DFT results

The (100) surface plane of AgZnGaSe3 (Cm) was studied in r2SCAN (remark: may be polar), where its surface energy equals 0.48 J/m². BaEr4Si5O17 (P2_1/m) was studied in r2SCAN (remark: 4f levels left out), where its energy above hull equals 0.0 meV/atom and its density equals 5.72 g/cm³. Within optB88-vdW, RbAuF6 (R-3m) (remark: without LO-TO splitting) is found to have a highest zone-center phonon of 584 cm⁻¹. Within HSE06, a (110)-oriented film of Ta5Mo4Co (around 9 angstroms thick, outermost cobalt swapped out for platinum) is found to have a work function of 4.83 eV. Within MACE-MPA-0 (machine-learned potential), ZrTa2GaC2 (P6_3mc) is found to have a lowest optical phonon at the zone centre (negative if imaginary) of 45.30 cm⁻¹. Within r2SCAN, Gd2SiO5 (C2/c) (at 300 K) is found to have a frequency below which heat is carried in 100 nm grains (50%) of 55 cm-1 and a frequency below which heat is carried in 100 nm grains (90%) of 188 cm-1. A random solid solution of CuGaTe1.5Se0.5 (I-42d) was studied in HSE06, where its gaps to the conduction edge at other points (zone-boundary point k = (0.5, 0.5, 0)) equals 1.66 eV. TiVO4 (Cm) was studied in r2SCAN+U and HSE06, where its elastic constant (C11) equals 201 GPa, its elastic constant (C12) equals 106 GPa, its elastic constant (C13) equals 156 GPa, its elastic constant (C22) equals 333 GPa, its elastic constant (C23) equals 123 GPa and its elastic constant (C33) equals 341 GPa. Within rev-vdW-DF2, Lu2S3 (Pnma) is found to have a volume of 20.0 Å³ per atom. La7Rh3 (P6_3mc) was studied in r2SCAN, where its reflectance (450 nm) equals 52 %, its reflectance (550 nm) equals 58 %, its reflectance (633 nm) equals 61 % and its reflectance (650 nm) equals 61 %. Within r2SCAN, Y3GeSe2 (Immm) is found to have a density of 5.59 g/cm³, an energy above competing phases of -8 meV/atom, a cohesive energy of 5.37 eV/atom and a states at Fermi level of 0.27 per eV per atom. Within HSE06 with spin–orbit coupling, the GaN–In0.125Al0.375Ga0.5N heterointerface, coherently strained to (10−10)-oriented GaN is found to have a calculated first layer's gap of 3.222 eV and a calculated second layer's gap of 3.269 eV. Within r2SCAN+rVV10, amorphous Si95Al5 oxynitride with 85% N (remark: a learned potential made the glass) is found to have a harmonic heat capacity (100 K) of 0.166 J/(g K), a harmonic heat capacity (150 K) of 0.318 J/(g K), a harmonic heat capacity (200 K) of 0.460 J/(g K), a harmonic heat capacity (250 K) of 0.585 J/(g K), a harmonic heat capacity (300 K) of 0.691 J/(g K) and a harmonic heat capacity (400 K) of 0.851 J/(g K). Within r2SCAN, Li3RuH7 (P42/mnm) is found to have a mean Bader charge (Li) of 0.89 e, a mean Bader charge (Ru) of 0.24 e and a mean Bader charge (H) of -0.42 e. AlSe (P6_3mc) (for T = 600 K) was studied in r2SCAN+rVV10, where its lattice thermal conductivity within one 100 nm grain (a) equals 9.9 W/(m K), its lattice thermal conductivity within one 100 nm grain (b) equals 9.9 W/(m K) and its lattice thermal conductivity within one 100 nm grain (c) equals 0.48 W/(m K). Within r2SCAN+rVV10, the 121Sb Mössbauer spectrum of YSb3 (Pmm2) is found to have a mean isomer shift against InSb of -1.54 mm/s. C on N's site next to interstitial F in wurtzite GaN (P63mc) was studied in r2SCAN (remark: C_N–F_i(+1) can rearrange into a lower defect; the host may rearrange around C_N–F_i(+1); C_N–F_i can rearrange into a lower defect; F_i can rearrange into a lower defect), where its binding energy (positive if they attract) (C_N(0) + F_i(+1) → C_N–F_i(+1)) equals 2.03 eV. Within r2SCAN, BaTaVO6 (P3) is found to have a spontaneous polarisation of 4.5 μC/cm², a switching barrier upper bound of 17.9 meV/atom, a polar well depth upper bound of 17.9 meV/atom, an ideal switching field upper bound of 67.1 MV/cm and a non-polar reference's energy above the crystal of 17.9 meV/atom. Zr4NS (I4_1md) was studied in r2SCAN, where its quadrupole coupling size (S) equals 2.41 MHz and its highest NQR line (S) equals 1.22 MHz. Within r2SCAN+rVV10, KLiInCl3 (P2_1/m) is found to have a field gradient Vzz (K) of 0.74 ×10²¹ V/m², a field gradient's asymmetry (K) of 0.87, a quadrupole coupling size (K) of 1.08 MHz, a highest NQR line (K) of 0.602 MHz, a field gradient Vzz (Li) of 0.064 ×10²¹ V/m² and a field gradient's asymmetry (Li) of 0.47. Ta2Si (I4/mcm) was studied in r2SCAN, where its interband ε2 (3 eV) equals 19 and its interband ε2 (5 eV) equals 11. 2H-CuAlO2 (P63/mmc) (temperature: 300, grain: 20) was studied in HSE06, where its lattice thermal conductivity in its best direction at 300 K by the Boltzmann equation in HSE06 equals 79.46 W/(m K), its mean lattice thermal conductivity with one isotope of each element at 300 K by the Boltzmann equation in HSE06 equals 61.92 W/(m K), its share of the heat-carrying phonons' scattering that is by four-phonon collisions at 300 K by the Boltzmann equation in HSE06 equals 6.9 %, its free path beyond which half of the heat is carried at 300 K by the Boltzmann equation in HSE06 equals 74.2 nm, its lattice thermal conductivity along a at 300 K by the Boltzmann equation in HSE06 equals 51.23 W/(m K) and its lattice thermal conductivity along b at 300 K by the Boltzmann equation in HSE06 equals 51.23 W/(m K). Measurements on CuAlO2 (delafossite, R-3m) find a thermal conductivity of 3.5 W/(m K) (298 K). Within r2SCAN+SOC, WO3 (Pbcm) (uniaxial strain ∥ [100]: +1.5%) is found to have a calculated band gap of 1.49 eV. Measurements on unstrained WO3 (P21/c) find a band gap of 2.8 eV (approximate). Within r2SCAN, Ba4SrTa3O12 (Im-3m) is found to have a colour CIELAB (L*) of 36, a colour CIELAB (a*) of -2, a colour CIELAB (b*) of -8 and a colour CIELAB (C*) of 8. Sc3Ir2Ag (Cmmm) (on the lattice of Sc3Ir2Cu) was studied in vdW-DF-cx, where its density of states within about 0.2 eV of the Fermi level equals 0.533 states/eV per atom. PdBe5 (F-43m) was studied in r2SCAN, where its shear modulus equals 142 GPa, its Young's modulus equals 325 GPa, its Poisson ratio equals 0.14, its density equals 4.72 g/cm³, its hydrostatic bulk modulus equals 152 GPa and its universal anisotropy index equals 0.02. As measured, PdBe5 (phase not stated) has a density of 4.67 g/cm³ (X-ray density). BaMgAg2In2 (P-3m1) was studied in r2SCAN (remark: metallic, and in good metals electrons carry most of the heat), where its electronic thermal conductivity by Wiedemann Franz at 300 K equals 33 W/(m K), its bulk over shear modulus equals 2.18, its longitudinal sound speed equals 3.46 km/s, its transverse sound speed equals 1.85 km/s, its mean sound speed equals 2.06 km/s, its Debye temperature equals 206 K and its minimum lattice thermal conductivity equals 0.45 W/(m K). Cs2SrGeCl6 (Fm-3m) was studied in r2SCAN+rVV10, where its distance to the next valence band equals 1.47 eV. Within HSE06 with spin–orbit coupling, valence-band holes in TaCoSi (Pnma) is found to have a highest power factor over relaxation time (300 K) of 1.4 ×10¹⁰ W/(m K² s), a highest power factor over relaxation time (600 K) of 1.7 ×10¹⁰ W/(m K² s) and a highest power factor over relaxation time (900 K) of 1.4 ×10¹⁰ W/(m K² s). BaLaGa4 (Immm) was studied in r2SCAN, where its electrons per atom (filled shells, Ga 4s) equals 1.1, its band centre from the Fermi level (filled shells, Ga 4s) equals -6.34 eV, its electrons per atom (filled shells, Ga 4p) equals 2.4 and its band centre from the Fermi level (filled shells, Ga 4p) equals -2.09 eV. SrGeIrO6 (P-31c) was studied in r2SCAN, where its largest spin moment within a sphere equals 1.08 μB. Within r2SCAN, Ba3Sn4Ge2 (C2/m) is found to have a formation energy of -0.66 eV per atom.